Simulation summary

Zn2SeS (P-4m2) | DFT (r2SCAN) | thermal pressure slope ∂P_th/∂T along a at 300 K: 1.6 MPa/K | thermal pressure slope ∂P_th/∂T along b at 300 K: 1.6 MPa/K | ∂P_c/∂T at constant strain at 300 K: 1.6 MPa/K
amorphous Hf0.31Y0.26Al0.24La0.19Ox | DFT (r2SCAN) (remark: a learned potential made the glass) | total dielectric constant (electronic + ionic): 16.963
NaClF2 (C2/m, no. 12) | DFT (PBEsol) | lowest ω_opt(Γ) (< 0 if imaginary): 135.2 cm^-1 | average high-frequency dielectric constant: 2.316 | polarization-averaged long-wavelength refractive index: 1.522
SrS3 (Aea2, no. 41), free carriers (electrons) | HSE06 with spin–orbit coupling | thermopower S with 1e+18 carriers/cm³ at 600 K: -673 μV K⁻¹ | thermopower S with 1e+19 carriers/cm³ at 600 K: -475 μV K⁻¹ | thermopower S with 1e+20 carriers/cm³ at 600 K: -283 μV K⁻¹ | thermopower S with 1e+21 carriers/cm³ at 600 K: -116 μV K⁻¹